crystal; space group; functional; result
BaF₇Sb; P-1; r2SCAN shifted to the HSE06 gap; "refractive index at 589 nm (at 19° from b) 1.49; refractive index at 589 nm (at 34° from a) 1.51; refractive index at 589 nm (at 37° from c) 1.52"
C₆H₄Cl₈N₂P₄; P2₁/c; r2SCAN+rVV10 shifted to the HSE06 gap; "refractive index at 589 nm (at 11° from c) 1.86; refractive index at 589 nm (along b) 1.88; refractive index at 589 nm (at 13° from a) 1.97"
Cl₄Cs₆O; R-3c; r2SCAN+rVV10 shifted to the HSE06 gap; "refractive index at 589 nm (across c) 1.70; refractive index at 589 nm (along c) 1.69"
C10H16Ag2Br4N4; P21/c; r2SCAN+rVV10 shifted to the HSE06 gap; "refractive index at 589 nm (at 22° from c) 1.76; refractive index at 589 nm (along b) 1.85; refractive index at 589 nm (at 36° from a) 1.87"
C5H5CdCl3N4; P21/c; r2SCAN+rVV10 shifted to the HSE06 gap; "refractive index at 589 nm (along b) 1.67; refractive index at 589 nm (at 29° from c) 1.85; refractive index at 589 nm (at 22° from a) 1.95"
Hg₃S₂Tl₂; Cmmm; r2SCAN+rVV10 shifted to the HSE06 gap; "refractive index at 589 nm (along a) 4.25; refractive index at 589 nm (along b) 5.10; refractive index at 589 nm (along c) 3.70"
Cl₆NaRb₂Rh; P-3m1; r2SCAN+rVV10 shifted to the HSE06 gap; "refractive index at 589 nm (across c) 1.82; refractive index at 589 nm (along c) 1.81"
CoF₈Ni₃; C222; r2SCAN+U shifted to the HSE06 gap; "refractive index at 589 nm (along a) 1.51; refractive index at 589 nm (along b) 1.53; refractive index at 589 nm (along c) 1.55"